trigonal V2Ti4CN (P-3m1, trigonal) was studied in SevenNet-0 (machine-learned potential) (remark: doubtful: the cell is unstable against strain in DFT), where its polycrystalline shear modulus in the Voigt-Reuss-Hill approximation equals 46.86 GPa, its isotropic Young's modulus in the Voigt–Reuss–Hill (VRH) scheme equals 127.7 GPa, its single-crystal elastic constant C11 equals 241.3 GPa, its single-crystal elastic constant C12 equals 121.4 GPa, its single-crystal elastic constant C13 equals 101.0 GPa and its single-crystal elastic constant C33 equals 261.1 GPa. cubic dilithium sulfide was studied in GGA-PBE, where its polycrystalline shear modulus in the Voigt-Reuss-Hill approximation equals 33.08 GPa, its isotropic Young's modulus in the Voigt–Reuss–Hill (VRH) scheme equals 78.09 GPa, its single-crystal elastic constant C11 equals 84.27 GPa, its single-crystal elastic constant C12 equals 18.93 GPa, its single-crystal elastic constant C44 equals 33.36 GPa and its Poisson's ratio (Voigt–Reuss–Hill average) equals 0.180.